According to r²SCAN, Er<sub>2</sub>Cu(SO<sub>4</sub>)<sub>2</sub>(TeO<sub>3</sub>)<sub>2</sub> [P-1] has an isochoric heat capacity (50 K) of 76 J/(mol K), an isochoric heat capacity (100 K) of 176 J/(mol K), an isochoric heat capacity (200 K) of 298 J/(mol K), an isochoric heat capacity (298 K) of 370 J/(mol K), an isochoric heat capacity (600 K) of 466 J/(mol K) and an isochoric heat capacity (1000 K) of 500 J/(mol K).
According to PBEsol+DMFT, TaNi<sub>4</sub>Al<sub>3</sub> intermetallic [P4/mmm] has an electronic heat capacity coefficient γ of 14.104 mJ/(mol K²).
At the GGA-PBEsol level, Hf3ZrC4 [Pm-3m] shows a mean linear thermal expansion coefficient at 300 K of 5.372 10⁻⁶/K, a mean Grüneisen parameter at 300 K of 1.597, a heat capacity at constant pressure at 300 K of 151.52 J/(mol K) and an entropy at 298.15 K of 149.20 J/(mol K).
According to r²SCAN, Ca<sub>3</sub>Pt<sub>7</sub>Cu<sub>2</sub> intermetallic [R-3m] has an energy above hull of 15 meV/atom, a cohesive energy of 5.28 eV/atom, a states at Fermi level of 0.55 per eV per atom, an unenhanced Sommerfeld coefficient of 15.5 mJ/(mol K²), a density of 12.55 g/cm³ and a formation energy with spin-orbit coupling of -0.775 eV/atom.
According to r²SCAN, CaBi2O5 [Cmcm] has an energy above hull of 84 meV/atom, a cohesive energy of 4.20 eV/atom, a states at Fermi level of 0.26 per eV per atom, an unenhanced Sommerfeld coefficient of 4.96 mJ/(mol K²), a density of 6.56 g/cm³ and a formation energy with spin-orbit coupling of -1.479 eV/atom.
According to r²SCAN, Y<sub>2</sub>Ru<sub>2</sub>O<sub>7</sub> pyrochlore has an isochoric heat capacity (50 K) of 25 J/(mol K), an isochoric heat capacity (100 K) of 80 J/(mol K), an isochoric heat capacity (200 K) of 166 J/(mol K), an isochoric heat capacity (298 K) of 211 J/(mol K), an isochoric heat capacity (600 K) of 255 J/(mol K) and an isochoric heat capacity (1000 K) of 267 J/(mol K).
According to r2SCAN+rVV10, FeIn<sub>2</sub>TeSe<sub>3</sub> [P1] has a vibrational entropy (50 K) of 51.1 J/(mol K), a vibrational entropy (100 K) of 119.7 J/(mol K), a vibrational entropy (200 K) of 220.5 J/(mol K), a vibrational entropy (298 K) of 285.6 J/(mol K), a vibrational entropy (600 K) of 405.3 J/(mol K) and a vibrational entropy (1000 K) of 493.5 J/(mol K).
According to r²SCAN, Cu3AmTe3 [R-3] has an energy above hull of 29 meV/atom, a cohesive energy of 3.51 eV/atom, a states at Fermi level of 0.49 per eV per atom, an unenhanced Sommerfeld coefficient of 8.12 mJ/(mol K²), a density of 7.83 g/cm³ and a formation energy with spin-orbit coupling of -0.533 eV/atom.
At the PBEsol+DMFT level, the nickel vanadium oxide NiVO<sub>4</sub> [P2/c] shows an electronic heat capacity coefficient γ of 31.458 mJ/(mol K²).
At the PBEsol+DMFT level, the cobalt copper oxide Co<sub>3</sub>CuO [Pm-3m] shows an electronic heat capacity coefficient γ of 155.55 mJ/(mol K²).
According to r²SCAN, SrPd<sub>2</sub>Ag intermetallic [R-3m] has an energy above hull of 1 meV/atom, a cohesive energy of 3.72 eV/atom, a states at Fermi level of 0.30 per eV per atom, an unenhanced Sommerfeld coefficient of 2.84 mJ/(mol K²) and a density of 8.38 g/cm³.
At the PBEsol+DMFT level, SrRh<sub>3</sub>Zn<sub>2</sub> intermetallic [P6/mmm] shows an electronic heat capacity coefficient γ of 13.872 mJ/(mol K²).
At the r²SCAN level, the titanium nickel phosphide TiNi<sub>4</sub>P<sub>2</sub> [P4<sub>2</sub>/mnm] shows an energy above hull of 15 meV/atom, a cohesive energy of 5.02 eV/atom, a states at Fermi level of 0.73 per eV per atom, an unenhanced Sommerfeld coefficient of 12.04 mJ/(mol K²) and a density of 7.09 g/cm³.
At the PBEsol+DMFT level, a (100)-oriented film of samarium cobalt germanide SmCoGe (≈11 Å thick, Ge → Si substitution at the outermost Ge sites) shows an electronic heat capacity coefficient γ of 4.947 mJ/(mol K²).
According to PBEsol+DMFT, HfTiAu<sub>8</sub>Zn<sub>6</sub> intermetallic [Cmmm] has an electronic heat capacity coefficient γ of 18.06 mJ/(mol K²).
According to r²SCAN, Ca<sub>2</sub>FeIr<sub>3</sub>Ga<sub>4</sub> intermetallic [P-4m2] has an energy above hull of 76 meV/atom, a cohesive energy of 4.69 eV/atom, a states at Fermi level of 0.40 per eV per atom, an unenhanced Sommerfeld coefficient of 9.4 mJ/(mol K²), a density of 9.22 g/cm³ and a formation energy with spin-orbit coupling of -0.521 eV/atom.
According to PBEsol+DMFT, the cobalt gallium germanide Co<sub>4</sub>Ga<sub>3</sub>Ge [P4/mmm] (ε_[110] = +1%, uniaxial) has an electronic heat capacity coefficient γ of 32.192 mJ/(mol K²).
At the PBEsol+DMFT level, the tantalum nickel silicide TaNi<sub>2</sub>Si<sub>2</sub> [I4/mmm] shows an electronic heat capacity coefficient γ of 4.835 mJ/(mol K²).
According to r²SCAN, Sc3TiSn2N2 [P3m1] has an energy above hull of 47 meV/atom, a cohesive energy of 5.44 eV/atom, a states at Fermi level of 0.36 per eV per atom, an unenhanced Sommerfeld coefficient of 6.80 mJ/(mol K²), a density of 5.74 g/cm³ and a formation energy with spin-orbit coupling of -1.334 eV/atom.
According to r2SCAN+rVV10, AgCd2InS4 [I-42m] has a vibrational entropy (50 K) of 57.6 J/(mol K), a vibrational entropy (100 K) of 124.0 J/(mol K), a vibrational entropy (200 K) of 225.6 J/(mol K), a vibrational entropy (298 K) of 296.8 J/(mol K), a vibrational entropy (600 K) of 430.4 J/(mol K) and a vibrational entropy (1000 K) of 531.2 J/(mol K).
According to r²SCAN, the iron nickel antimonide FeNi<sub>5</sub>Sb [P4/mmm] has an energy above hull of 91 meV/atom, a cohesive energy of 4.41 eV/atom, a states at Fermi level of 0.61 per eV per atom, an unenhanced Sommerfeld coefficient of 10.08 mJ/(mol K²), a density of 8.68 g/cm³ and a formation energy with spin-orbit coupling of -0.055 eV/atom.
According to r²SCAN, the sodium gold silicide Na<sub>2</sub>Au<sub>2</sub>Si [C2/c] has an energy above hull of 49 meV/atom, a cohesive energy of 3.04 eV/atom, a states at Fermi level of 0.25 per eV per atom, an unenhanced Sommerfeld coefficient of 3.00 mJ/(mol K²), a density of 7.27 g/cm³ and a formation energy with spin-orbit coupling of -0.318 eV/atom.
According to PBEsol+DMFT, the vanadium telluride V<sub>2</sub>Te [I4/mmm] has an electronic heat capacity coefficient γ of 12.024 mJ/(mol K²).
According to PBEsol+DMFT at 600 K with a fixed double counting, Ti5GaSb2 [I4/mcm] has a magnetic ions' share of the states at the poorer edge of the gap by DMFT, taken as 0 if there is no gap or a wide band sets it of 0.00 % and an electronic heat capacity coefficient by DMFT of 16.16 mJ/(mol K²).
At the r2SCAN+U, harmonic level, the lanthanum zinc nickel oxide La<sub>2</sub>ZnNiO<sub>6</sub> [R-3] shows a ratio of the lowest phonon gap's upper edge to its lower (1 if there is no gap) by r2SCAN+U of 1.03, a zero-point energy by r2SCAN+U of 59.0 meV per atom and a vibrational entropy at 298 K by r2SCAN+U of 217 J/(mol K).
According to r²SCAN, K3Ta3O6(BO3)2 [P-62m] has a vibrational entropy (50 K) of 34 J/(mol K), a vibrational entropy (100 K) of 122 J/(mol K), a vibrational entropy (200 K) of 290 J/(mol K), a vibrational entropy (298 K) of 422 J/(mol K), a vibrational entropy (600 K) of 708 J/(mol K) and a vibrational entropy (1000 K) of 944 J/(mol K).
According to r²SCAN, TiAuAl [F-43m] has a vibrational entropy (50 K) of 7.2 J/(mol K), a vibrational entropy (100 K) of 25.2 J/(mol K), a vibrational entropy (200 K) of 60.6 J/(mol K), a vibrational entropy (298 K) of 86.4 J/(mol K), a vibrational entropy (600 K) of 136.2 J/(mol K) and a vibrational entropy (1000 K) of 173.7 J/(mol K).
According to PET-OMAD-S (machine-learned potential), Sr2SSe [R-3m] has an entropy at 298.15 K of 151.00 J/(mol K).
At the r²SCAN level, PdAu<sub>2</sub> intermetallic [C2/m] shows an energy above hull of 5 meV/atom, a cohesive energy of 3.75 eV/atom, a states at Fermi level of 0.32 per eV per atom, an unenhanced Sommerfeld coefficient of 2.25 mJ/(mol K²), a density of 16.69 g/cm³ and a formation energy with spin-orbit coupling of -0.105 eV/atom.
According to r²SCAN, the titanium palladium silicide TiPd<sub>5</sub>Si [P4/mmm] has an energy above hull of 0.0 meV/atom, a cohesive energy of 4.96 eV/atom, a states at Fermi level of 0.28 per eV per atom, an unenhanced Sommerfeld coefficient of 4.55 mJ/(mol K²) and a density of 9.66 g/cm³.
According to r²SCAN, CrSbS<sub>2</sub> [R-3m] has an energy above hull of 45 meV/atom, a cohesive energy of 3.66 eV/atom, a states at Fermi level of 0.15 per eV per atom, an unenhanced Sommerfeld coefficient of 1.40 mJ/(mol K²), a density of 4.70 g/cm³ and a formation energy with spin-orbit coupling of -0.677 eV/atom.
At the PET-MAD, anharmonic (SCPH), at 300 K, on a structure that the potential relaxed and DFT didn't level, Ag<sub>3</sub>PSe<sub>4</sub> [Pmn2<sub>1</sub>] (temperature: 300) shows a volume at 300 K by SCPH in a learned potential of 24.73 Å³ per atom and a vibrational entropy at 300 K by SCPH in a learned potential of 341.6 J/(mol K).